DFT results

Formula	Space group	Theory	Remark	Total magnetic moment [μB/formula unit]
triclinic CrCoTe2Br2	P-1, #2	optB88-vdW	another spin order may be lower	3.0
orthorhombic Ac2SiO4Te	Pbcm, #57	r2SCAN+rVV10	-	0.00